| compound | symmetry | system | observed | method | remark | result |
|---|---|---|---|---|---|---|
| BiAsTe3 | R3m | temperature: 600, bands: hse06, carriers: holes, doping: 19 | - | phonons at Γ and the response to a field (r2SCAN+rVV10) | - | total (electronic + ionic) dielectric constant passed to AMSET 208.8; effective polar phonon energy 18 meV |
| PbCd2CoF8 | P2/m, #10 | - | - | r2SCAN+U | - | E_hull 53 meV per atom; density ρ 6.65 g/cm^3; SOC-corrected formation energy -2.402 eV per atom |
| PrTl | Pm-3m, #221 | - | - | r2SCAN meta-GGA | - | 5d-projected local density of states at the Fermi level per eV per praseodymium atom 0.95; 6s-projected local density of states at the Fermi level per eV per thallium atom 0.029; 6p-projected local density of states at the Fermi level per eV per thallium atom 0.22 |
| kyawthuite (BiSbO4) | - | - | - | r2SCAN meta-GGA | - | m_e* 0.59 m_0 |
| C10H12CoN6O6 | C2/c, #15 | - | - | r2SCAN+rVV10 | - | NN O–H separation 0.99 Å; NN N–H separation 1.01 Å; NN C–H separation 1.08 Å; NN C–O separation 1.26 Å; NN C–N separation 1.33 Å; NN Co–O separation 2.04 Å |
| La2Ga2Sn | P4/mbm, #127 | - | - | r2SCAN meta-GGA | - | unscreened free-electron (Drude) plasma energy 2.38 eV; smallest principal Drude plasma energy ħω_p 1.88 eV; lowest plasmon energy 12.71 eV; plasmonic FOM (−Re ε/Im ε) at 633 nm 0.09; fraction of incident sunlight absorbed by an opaque specimen 41 %; luminous transmittance T_lum for a 10 nm thin film 20 % |
| KSmHP3O10 | P-1, #2 | for T = 300 K | - | r2SCAN meta-GGA | - | median group velocity of heat-carrying phonons along the direction of lowest thermal conductivity 1.4 km s⁻¹; median relaxation time τ of the heat carriers in the most thermally resistive direction 7.7 ps |
| Te3Se | C2/m, #12 | - | - | r2SCAN+rVV10 | - | imaginary dielectric function ε_2 (interband only) at 3 eV 2.2; imaginary dielectric function ε_2 (interband only) at 5 eV 0.82 |
| Bi3SbS3 | P21/m, #11 | (100)-plane biaxial strain: -1% | - | GGA-PBEsol | - | directionally averaged hole effective mass (harmonic mean) 0.129 m_0; strain energy 1.573 meV per atom; avg. in-plane stress (+ = tension) -0.770 GPa |
| Cd2BeO3 | Cmc21, #36 | point defect Cd_i | - | HSE06 hybrid DFT | further charges may be stable | (2+/+) defect level above the top of the valence band 2.03 eV; (2+/+) defect level below the bottom of the conduction band 0.12 eV; (+/0) defect level above the top of the valence band 2.12 eV; (+/0) defect level below the bottom of the conduction band 0.03 eV |
| Al3InAs4 | P-43m, #215 | under an applied pressure of 6 GPa | - | BLYP | - | lowest Γ-point phonon frequency excluding acoustic modes (imaginary reported as negative) 67.03 cm^-1; ε_∞ (isotropic average) 9.974; isotropically averaged refractive index n(λ → ∞) 3.158; double refraction (n_e − n_o) 0.000 |
| Sc3Ag4Al4 | Immm | (114) surface | - | r2SCAN meta-GGA | - | specific surface energy 1.24 J/m2 |
| Li2BaGeTeS3 | Cm, #8 | - | - | r2SCAN+rVV10 shifted to the HSE06 gap | - | calculated absorption onset energy minus bandgap 0.98 eV; energy at which direct absorption first reaches 10 per micrometre 3.84 eV; coefficient of direct absorption for 589 nm light 0.00 per μm; photovoltaic efficiency limit of a 0.5 μm film from direct optical transitions 3.1 % |
| InGa5N5As | P3m1 | - | - | HSE06 hybrid DFT | - | calculated band gap 0.00 eV |
| In2VAsSe6 | P-1, #2 | - | - | r2SCAN+rVV10 | the magnetic order is undecided | site magnetic moment (max.) 1.90 μ_B; spontaneous magnetization 0.10 T; magnitude of the spin polarization at the Fermi level 100 %; energy advantage of parallel spin alignment over the best alternative arrangement 0.0 meV per magnetic atom |
| LaAl11 | I41/amd | (101) surface | - | r2SCAN meta-GGA | - | specific surface energy 0.93 J/m2 |
| ZnIn3AsSe4 | R3m, #160 | - | - | r2SCAN+rVV10 | - | static k value 9.8 |
| VMoWS4 | Cm | - | - | GGA-PBEsol | not the ground state | magnetization M 0.22 μB per atom |
| amorphous Hf49La21Zr17Al13 oxynitride with 6% N | - | - | - | r2SCAN+rVV10 | a learned potential made the glass; this method failed its lab check; its conductivities tend to be low | κ_AF at 600 K 0.904 W m-1 K-1 |
| W2C (010)/BAs (110) interface | - | - | - | r2SCAN+rVV10 | this method failed a lab check: work of separation | work of separation 3.82 J/m2 |
| weberite-type Ag2ZnFeF7 | - | (110) surface plane, outermost layer a half layer of F, subsurface F and F | - | r2SCAN+U | - | average surface energy 0.46 J/m2; bulk CBM minus lowest unoccupied surface-state energy 0.19 eV; isotropic part of the mean tensile surface stress 1.1 N/m |
| Sr3Pt7B2 | R-3m, #166 | - | - | r2SCAN meta-GGA | - | bare plasma frequency ω_pl 2.99 eV; Fermi velocity v_F (rms) 5.68 ×10⁵ m/s; bulk resistivity × electron mean free path 33.0 ×10⁻¹⁶ Ω m²; lowest free-carrier plasma energy 2.38 eV; highest plasma frequency ω_p in any direction 3.95 eV; figure of merit ρλ along the optimal transport axis 21.1 ×10⁻¹⁶ Ω m² |
| Rh5Zn | C2/m, #12 | - | - | r2SCAN meta-GGA | - | Rh–Rh nearest-neighbor distance 2.66 Å; NN Rh–Zn separation 2.67 Å |
| Ba3Rh(CN)3 | P63/m, #176 | - | - | r2SCAN meta-GGA | - | electric field gradient V_zz at C -5.33 ×10²¹ V/m²; asymmetry parameter η of the C EFG tensor 0.16; electric field gradient V_zz at N -4.10 ×10²¹ V/m²; asymmetry parameter η of the N EFG tensor 0.72; abs(C_Q) for N 2.03 MHz; highest N NQR frequency 1.89 MHz |
| LuTaRu4Sn2 | I41/amd, #141 | - | - | r2SCAN meta-GGA | - | volume 16.4 A^3/atom |
| Sc7Co2Se2 | Imm2, #44 | (010) surface plane, 20.7 Å thick layer | - | MACE-MPA-0 (machine-learned potential) | - | specific surface energy 1.57 J/m2 |
| Li4MnH6 | Im-3m | - | - | r2SCAN meta-GGA | - | average Bader volume of Li 3.8 Å3; average Bader volume of Mn 12.1 Å3; average Bader volume of H 12.1 Å3 |
| SrCuIn2Ge | I4mm, #107 | - | - | GGA-PBEsol | - | lowest Γ-point phonon frequency excluding acoustic modes (imaginary reported as negative) 76.41 cm^-1; phonon contribution to the basal-plane electrical resistivity at 300 K 10.12 uOhm cm; phonon contribution to the c-axis resistivity at 300 K 34.13 uOhm cm; electron-phonon coupling constant λ 0.274; electron mean free path λ (300 K) 15.94 nm |
| BaGeS3 | P21/c, #14 | - | BaGeS3 (orthorhombic): density = 3.83 g/cm³ (calculated from X-ray cell) | r2SCAN+rVV10 | - | shear modulus 15.3 GPa; Young's modulus 40.4 GPa; ν 0.32; density ρ 4.09 g/cm^3; B 37.6 GPa; universal anisotropy 2.1 |
| WIr5 | Cmmm | - | - | HSE06 hybrid DFT | - | calculated band gap 0.00 eV |
| Ga5Al2 | P4/mbm, #127 | - | - | r2SCAN meta-GGA | - | shear modulus 16.2 GPa; Young's modulus 44.9 GPa; ν 0.38; density ρ 5.49 g/cm^3; B 64.7 GPa; universal anisotropy 0.76 |
| Li8Hg2In | R-3m, #166 | - | - | r2SCAN meta-GGA | - | bare plasma frequency ω_pl 5.70 eV; Fermi velocity v_F (rms) 7.73 ×10⁵ m/s; bulk resistivity × electron mean free path 12.3 ×10⁻¹⁶ Ω m²; lowest free-carrier plasma energy 5.17 eV; highest plasma frequency ω_p in any direction 5.95 eV; figure of merit ρλ along the optimal transport axis 11.4 ×10⁻¹⁶ Ω m² |